Calculated properties

* NiAs-type MnAs: DFT-PBE cell volume 64.08 Å³, number of atoms in the cell 4
* ordered Sn₀.₂₅Si₀.₇₅ (P-4m2): PET-MAD-S 1.6 (machine-learned potential) cell volume 93.93 Å³, number of atoms in the cell 4
* Rb2SnVI6 (Fm-3m): r2SCAN+U+rVV10 cell volume (40 atoms) 1665 Å³, volume per atom 41.62 Å³
* LaLu₃Cr₆O₂₄ (C2): DFT (r2SCAN) cell volume 949.3 Å³, number of formula units Z 2